## InSb3Se6 (P21/m)
r2SCAN+rVV10 results
volume: 27.9 Å³ per atom

## ordered CaIn$_{0.5}$Ga$_{1.5}$Al$_{2}$ (P$\bar{4}$m2, no. 115)
r²SCAN results
volume: 21.1 Å³ per atom

## Y$_{6}$CdIn$_{5}$ (Cmmm, no. 65)
MACE-MPA-0 (machine-learned potential) results
volume: 26.9 Å³ per atom

## La$_{2}$Ru$_{2}$Ga$_{2}$C (C2/m, no. 12)
r²SCAN results
volume: 20.0 Å³ per atom